At the DFT-r2SCAN level, GdFe4Al8 (I4/mmm) shows a smallest supercell area lattice-matched to diamond(001) within 2% of 63 Å² and a misfit strain for the best simple match to diamond(001) of 18.5 %.